At the r2SCAN level, Ni3Mn3S8 in R-3m shows a unit cell volume (hexagonal axes, Z = 3) of 675.4 Å³.
At the WC level, NbHfSi2C4 in P3m1 shows a unit cell volume of 101.4 Å³ and a number of atoms in the cell of 8.
According to rev-vdW-DF2, CrMoO6 in Amm2 has a unit cell volume (Z = 2) of 224.4 Å³.
According to r²SCAN+rVV10, Ga3Ir4Cs in P4/mmm has a unit cell volume (Z = 1) of 171.2 Å³.
At the PBEsol level, ZnCdMg in Imma shows a unit cell volume (Z = 4) of 225.4 Å³.
At the PBEsol level, scheelite-type LuVO4 in I41/a shows a unit cell volume of 269.2 Å³, a number of atoms in the cell of 24 and a volume per atom of 11.21 Å³.
According to HSE06, Cu4S3O in I-42m has a unit cell volume of 256.4 Å³, a number of formula units Z of 2 and a volume per atom of 16.03 Å³.
At the r2SCAN level, Hf2ZnN3I in P4/mmm shows a unit cell volume (Z = 1) of 105.0 Å³.
According to PBEsol, scheelite calcium tungsten oxide has a unit cell volume (Z = 4) of 307.0 Å³.
According to PBEsol, CoNi2 in C2/c has a unit cell volume of 124.6 Å³ and a number of atoms in the cell of 12.
According to PBEsol, In4CdZnSe8 in C2 has a unit cell volume of 765.8 Å³ and a number of formula units Z of 2.
At the r2SCAN level, AlFe4Sc in F-43m shows a unit cell volume (Z = 4) of 329.8 Å³ and a volume per atom of 13.74 Å³.
At the rVV10 level, Li2ZrCl6 in R-3 shows a unit cell volume (hexagonal axes) of 606.1 Å³ and a number of formula units Z of 3.
According to PET-OMat-S (machine-learned potential), AlIn4CuSe8 in P-42m has a unit cell volume of 399.0 Å³ and a number of atoms in the cell of 14.
At the HSE06 level, ordered Mg0.75Cd0.25O in Cm shows a unit cell volume of 206.1 Å³ and a number of atoms in the cell of 16.
According to MACE-MPA-0 (machine-learned potential), Hf2TiSiO8 in I-4m2 has a unit cell volume (Z = 2) of 281.7 Å³ and a volume per atom of 11.74 Å³.